Calculated properties

full matrix elements in PBEsol, on HSE06's bands run on rhombohedral InAlAs2 [R3m, No. 160], carriers: holes finished: hole mobility from full matrix elements = 430 cm²/(V s)